Ni<sub>4</sub>Sr<sub>2</sub>GeP<sub>3</sub> in Amm2
functional: MACE-MPA-0 (machine-learned potential)
cell volume per atom: 16.5 Å3/atom